Calculated properties

1. Cs$_2$NaTl$_3$Br$_6$ (space group C2/m): r²SCAN non-SOC r2SCAN band gap 3.45 eV